Computed values

Q: What does DFT-r2SCAN give for AlB2-type TaB2 in P6/mmm?
A: The (ρλ)_avg over directions is 5.739 10⁻¹⁶ Ω m², the in-plane ρ0 × λ (⊥ c) is 5.839 10⁻¹⁶ Ω m², the ρλ product along [001] is 5.549 10⁻¹⁶ Ω m², the ν (Hill average) is 0.227, the speed of sound (longitudinal, polycrystalline) is 6.972 km s⁻¹ and the shear sound speed (polycrystalline) is 4.144 km s⁻¹.